DFT results

Compound & Symmetry & Case & Theory & Remark & Result \\
\hline
HgGeSe & P3m1 & conduction electrons & r2SCAN + spin-orbit coupling & The undoped crystal's own electrons and holes change the coefficient by 10 μV/K or more up to 10¹⁹ per cm³ at 300 K, up to 10¹⁹ at 600 K and up to 10²⁰ at 900 K, and the second set's often at heavier doping and lower temperature too. Those values hang on the gap, and on giving electrons and holes the same relaxation time. r2SCAN usually makes a gap too narrow. HSE06 gives these bands a gap of 0.20 eV & peak thermoelectric power factor per relaxation time at 600 K for a thermopower magnitude of 100 μV/K or more 29 ×10¹⁰ W/(m K² s); peak thermoelectric power factor per relaxation time at 900 K for a thermopower magnitude of 100 μV/K or more 66 ×10¹⁰ W/(m K² s) \\
CdBe₂Te₃ & Cc & - & r²SCAN & - & κL along the highest-κ direction at room temperature (r2SCAN, BTE) 8.05 W/mK \\
Ag₂GaAlTe₄ & I-4 & - & HSE06 + spin-orbit coupling & - & thermopower S (undoped, a direction, 900 K) -409 μV K⁻¹; intrinsic Seebeck coefficient along the c axis at 900 K -349 μV K⁻¹ \\
C₁₀H₆N₆O₃ & P-1 & - & r2SCAN+rVV10 & - & hole eff. mass (8° from a) 5.8 m0; effective mass of holes at 8° to the b-axis 9.5 m0 \\